DFT results

## film of Pm-3m SrTl(110) on Fm-3m PbTe(110)
r2SCAN+rVV10 results
remark: this method failed a lab check: work of separation
work of separation: 0.94 J m⁻²

## film of Pbca HfO2(001) on Ia-3 Lu2O3(100)
r2SCAN+rVV10 results
work of separation: 2.19 J m⁻²
shortest distance across the interface: 2.04 Å
potential step due to the interface dipole: 0.46 eV

## P4/nmm TaMoN(001) on I-42d MgGeP2(110)
r2SCAN+rVV10 results
remark: this method failed a lab check: work of separation
work of separation: 1.30 J m⁻²

## film of Pm-3m TlBr(110) on Fd-3m Si(100), lattice match 4
r2SCAN+rVV10 results
work of separation: 0.758 J m⁻²
shortest distance across the interface: 2.38 Å
potential step due to the interface dipole: -0.836 eV